With RPA+ on HSE06's orbitals, we obtain for diffusion of the N_O-V_O complex in ZrSiO4 (zircon-type, charge state -1) (remark: At the highest saddle the closed shell isn't the lowest electronic state; this method missed its lab check) an E_mig for diffusion in three dimensions of 4.08 eV.

Calculations on V migration by the interstitial mechanism in Ga2O3 (β-phase, charge +3, unpaired electrons: 2) with r2SCAN meta-GGA (remark: In r2SCAN a form with the displaced host atom further from the guest, or the host further rearranged, lies up to 0.2 eV below the lowest compact form; this method missed its lab check) yield a diffusion barrier along [0 0 1] of 0.72 eV.

Calculations on diffusion of the La_Sc-V_Sc complex in Sc2O3 in Ia-3 (bixbyite, charge state -3) with r2SCAN meta-GGA yield a barrier to long-range migration in three dimensions of 2.78 eV.

With HSE06 hybrid DFT, we obtain for Mg migration by the interstitial mechanism in SiC in P63mc (4H, charge +2) a migration energy for two-dimensional diffusion in the (0 0 1) plane of 2.52 eV.